Task: estimate the DFT (r2SCAN) result for VBe2O3F3 in C2.
Answer: magnetic moment 0.00 μB per formula unit

Q: What does r2SCAN+D4 give for Bi4As4O11S in Pc?
A: The magnetic moment is 0.00 μB per formula unit.

Task: estimate the r2SCAN+rVV10 result for LaTh2Ni2 in Cmmm.
Answer: magnetic moment 0.00 μB per formula unit

Q: What does DFT (r2SCAN) give for Li7TlAg32F40 in P4?
A: The magnetic moment is 0.00 μB per formula unit.

Q: What does r2SCAN+rVV10 give for AgSe6Cl2 in P-1?
A: The magnetic moment is 0.00 μB per formula unit.

Q: What does hybrid DFT (HSE06) give for Ga4SnSb2Se in I-42m?
A: The magnetic moment is 0.00 μB per formula unit.

Task: estimate the DFT (r2SCAN) result for RbMo3Se3 in P63/m.
Answer: magnetic moment 0.00 μB per formula unit

Q: What does DFT (r2SCAN) give for BiLa31 in Pm-3m?
A: The magnetic moment is 0.00 μB per formula unit.